First-principles data

| Formula | Space group | Method | Mean hole effective mass m_h* [m_0] |
|---|---|---|---|
| orthorhombic SrSc₂O₄ (strontium scandium oxide) | Cmcm | r²SCAN+rVV10, averaged at 300 K | 3.43 |
| SbO(SO4)F | P21/c | r²SCAN+rVV10, averaged at 300 K | 5.10 |